First-principles data

| formula | symmetry | case | method | result |
|---|---|---|---|---|
| orthorhombic Co2 Rb1 Se3 | Cmcm, no. 63 | T = 300 K | r²SCAN | median phonon group velocity (heat-carrying modes, minimum-κ direction) 0.84 km s⁻¹; median lifetime of heat-carrying phonons along the direction of lowest thermal conductivity 8.0 ps |
| Mn4P6ON12 | I-43m | at 300 K | r²SCAN | median velocity of the phonons responsible for heat conduction 4.1 km s⁻¹ |